Simulation summary

rhombohedral ordered Ge0.5Si0.5C (R3m, No. 160), +2.4% biaxial strain in the (0001) plane / GFN1-xTB (tight binding) / volume per atom 12.7 Å³/atom
ThN2H2 (Pnma), (101) surface / r²SCAN+rVV10 / surface energy 0.73 J/m²
monoclinic K2CN2 (C2/m, No. 12) / PBE0 / net magnetization 0.00 Bohr magnetons per atom
tetragonal Eu2CrO4 (I4/mmm, No. 139) / r2SCAN / largest local moment 6.34 μ_B / magnetisation μ_0M 0.00 T / magnitude of the spin polarization at the Fermi level 0.0 % / lowest energy among non-FM spin configurations, referenced to FM -26 meV per magnetic atom
orthorhombic KDyTi2O6 (Pmc2_1, No. 26) / r2SCAN (remark: without LO-TO splitting) / maximum zone-center phonon frequency (no LO-TO splitting) 826 cm^-1
tetragonal MoCu (P4/mmm, No. 123) / MACE-MPA-0 (machine-learned potential) (remark: without LO-TO splitting) / maximum zone-center phonon frequency (no LO-TO splitting) 225 cm^-1
trigonal MnPdF6 (P312, No. 149) / r²SCAN+U / volume per atom 15.0 Å³/atom
rhombohedral BaCu2Ga (R-3m, No. 166) / r2SCAN / smallest principal plasma frequency ħω_p 2.27 eV / fraction of incident solar radiation absorbed by a flat surface 40 % / −Re(ε)/Im(ε) at a wavelength of 555 nm 0.88 / optical reflectivity at a wavelength of 555 nm 61 % / daylight transmittance at a film thickness of 10 nm 45 % / 555 nm reflectivity contrast between light polarizations 27 points
NaMoO3F (Pc) / r²SCAN, on the structure from HSE06, of the electrons alone, at long wavelengths / refractive index n (r2SCAN) 1.781 / r2SCAN birefringence 0.355
Li2Si2O5 (C2) / HSE06 / theoretical E_g^dir 6.86 eV
cubic ZnS, +1.2% shear strain between [001] and [110] / PET-MAD-S 1.6+D3(BJ) (machine-learned potential) / E_strain 0.391 meV per atom / τ 0.561 GPa
cubic Na4HCl3 (Pm-3m, No. 221) / rSCAN (remark: doubtful: it includes the strain energy of another functional's geometry) / formation energy -1.59 eV per atom